Computed values

| Crystal | Symmetry | Case | Theory | Remark | Result |
|---|---|---|---|---|---|
| BaSF6 | C2, no. 5 | - | r²SCAN | - | hole mass along an axis tilted 7° from [101] 3.6 m0; hole mass along an axis tilted 17° from [10−1] 5.9 m0; hole effective mass along b 9.8 m0 |
| Ca8Pt16Al11GaSi4 | Imm2, no. 44 | - | r2SCAN+D3(BJ)-ATM | - | DOS near EF (about ±0.4 eV) 0.440 states/eV per atom |
| LiZnInF6 | P321 | - | r2SCAN+rVV10 | - | rigidity modulus 30 GPa; modulus of elasticity in tension 79 GPa |
| Cu4FeGaRh4O11 | P3m1, no. 156 | - | r2SCAN+U | - | ρ 6.64 g cm⁻³; energy relative to competing phases 35 meV per atom |
| Ni2CuZn3 | P4/mmm, no. 123 | (100) surface plane, Ni2Cu termination above 3 Zn | r²SCAN | - | electron work function 4.4 eV |
| C24H10Cr2F4O10P2 | P-1, no. 2 | - | r2SCAN+SOC | - | valence-band spin splitting 0.00 meV; VB spin-splitting coefficient α 0.00 eV Å; conduction-band spin splitting 0.00 meV; SOC-induced spin-splitting parameter α (conduction band) 0.00 eV Å |
| SnHPO3 | Cc, no. 9 | - | r2SCAN+rVV10 | - | average on-site force constant of Sn 162 N/m; average on-site force constant of H 153 N/m; average on-site force constant of P 943 N/m; average on-site force constant of O 323 N/m |
| Mg2Hg3Zn2SbTe6 | P1, no. 1 | far pair | r²SCAN | doubtful: the cells may differ in a second way, such as a distortion that only some of them made, so their differences needn't come from the stated change | energy change ΔE on forming the pair from isolated defects 0.353 eV |
| CoCuSn4 | P4/mmm | - | r²SCAN | - | bulk modulus 78 GPa |
| YIrPtGe2 | P4/nmm, no. 129 | - | r²SCAN | elastically unstable | ρ 11.4 g cm⁻³ |
| Rb2Ce2CdSe6 | C2/m, no. 12 | - | r2SCAN+rVV10 | - | minimum cerium–selenium bond distance d_min 2.85 Å; minimum cadmium–selenium bond distance d_min 2.86 Å; minimum rubidium–selenium bond distance d_min 3.42 Å |
| BZT (Ba3ZnTa2O9) | - | - | r²SCAN | - | 1D u_rms(Ba) at 298 K 0.077 Å; 1D u_rms(Zn) at 298 K 0.080 Å; 1D u_rms(Ta) at 298 K 0.055 Å; 1D u_rms(O) at 298 K 0.084 Å |
| SrCo2In2 | I4/mmm, no. 139 | on the lattice of SrIr2In2 | GGA-PBEsol | - | magnetic moment per atom 0.4 μB/atom |
| MgHg4Te5 | I-4m2, no. 119 | - | Boltzmann equation in r2SCAN | without scattering by electrons | maximum-to-minimum directional phonon thermal conductivity ratio at room temperature from the r²SCAN functional 1.24; lowest directional κL at room temperature (r2SCAN) 0.62 W/m·K; Tr(κL)/3 at room temperature from DFT (r2SCAN) and the Boltzmann transport equation 0.72 W/m·K |
| Fe2Am2O3Se2 | I4/mmm, no. 139 | - | r²SCAN | - | magnetic moment per atom 0.4 μB/atom |
| SrMg2CrN4 | Pmn21, no. 31 | mobile holes (h⁺) | HSE06+SOC | - | Seebeck coefficient at 600 K and a carrier concentration of 1e+18 cm⁻³ 727 uV/K; Seebeck coefficient at 600 K and a carrier concentration of 1e+19 cm⁻³ 530 uV/K; Seebeck coefficient at 600 K and a carrier concentration of 1e+20 cm⁻³ 336 uV/K; Seebeck coefficient at 600 K and a carrier concentration of 1e+21 cm⁻³ 172 uV/K |
| NdMg2Si2 | P4/mmm | - | r²SCAN | - | bulk modulus 72 GPa |
| Y3RuAl3Ge2 | P-62m, no. 189 | - | r²SCAN | metallic, and in good metals electrons carry most of the heat | Pugh's ratio B/G 1.36; longitudinal speed of sound 5.89 km/s; sound velocity vT (shear mode) 3.59 km/s; mean sound velocity vm 3.96 km/s; ΘD 436 K; glass limit of κ_lat 0.99 W/m·K |
| Sc3MgO | Cm | - | r²SCAN | - | ρλ along the worst axis 46.4 ×10⁻¹⁶ Ω m²; current spin polarisation P -1 % |
| PtAuAs2 | P-3m1, no. 164 | - | PET-OMat-S (machine-learned potential) | - | E_form -0.1 eV/atom |
| Cs4PbS3 | P21, no. 4 | - | r2SCAN+rVV10 | - | avg. Bader charge (Cs) 0.77 e; avg. Bader charge (Pb) 0.63 e; avg. Bader charge (S) -1.24 e |
| In4GaP5 | I-4, no. 82 | (100) surface plane, 18.3 Å film | HSE | - | conduction band minimum below the vacuum level 3.2 eV |
| NiIrCu2 | C2/m, no. 12 | - | r²SCAN | metallic, and in good metals electrons carry most of the heat | Pugh's ratio B/G 2.71; longitudinal speed of sound 5.09 km/s; sound velocity vT (shear mode) 2.53 km/s; mean sound velocity vm 2.84 km/s; ΘD 369 K; glass limit of κ_lat 1.1 W/m·K |
| sinoite (Si2N2O) | - | H-vacancy pair (H(i)–v(O)) | HSE | the host may rearrange around v_O–H_i(-3); at or just beyond a band edge in HSE06 | trap level Et − Ev (-3/-2) 6.90 eV; trap depth Ec − Et (-3/-2) -0.29 eV |
| LaY2CuO6 | Pm, no. 6 | - | r²SCAN | - | ρ 5.889 g cm⁻³; ⟨dNN⟩ 2.034 Å; unit-cell edge length a 3.768 Å; b-axis lattice constant 5.460 Å; c 6.704 Å; conventional unit cell angle β 103.2 degrees |
| Cs3Tl(SO4)2 | P-3m1, no. 164 | - | r²SCAN | - | basal-plane hole effective mass 4.6 m0; mh* along c 12 m0 |
| HfTa3Ni2 | Fmm2, no. 42 | (021) surface plane, no spin | r²SCAN | - | specific surface energy 2.7 J/m^2 |
| Sc4CoNi2Pd | R-3m, no. 166 | - | r²SCAN | - | max. atomic-sphere spin moment ms 1.39 Bohr magnetons |
| HfIr6Zn5 | Cmmm, no. 65 | - | r²SCAN | - | principal EFG component Vzz at the Hf site 1.45 ×10²¹ V/m²; Hf quadrupolar coupling constant CQ (absolute value) 118 MHz; highest NQR transition frequency for Hf 25.0 MHz |
| Ti5Sn | P-62m, no. 189 | - | r²SCAN | - | E_form -0.2 eV/atom |
| Sc8C3OS4 | R-3m, no. 166 | - | r²SCAN | - | ωp 3.80 eV; Fermi velocity vF (rms) 5.95 ×10⁵ m/s; ρλ 20.7 ×10⁻¹⁶ Ω m²; minimum plasma frequency 3.54 eV; ωp,max 3.92 eV; figure of merit ρλ along the optimal transport axis 19.9 ×10⁻¹⁶ Ω m² |
| Hf2Si | I4/mcm, no. 140 | -1% uniaxial strain along [110] | PET-MAD-S 1.6 (machine-learned potential) | - | strain energy 1.308 meV per atom; uniaxial stress (tension positive) -2.183 GPa |